Simulation summary

C16H18FN (C2) by r2SCAN+rVV10 → energy spacing of the two uppermost valence bands 0.10 eV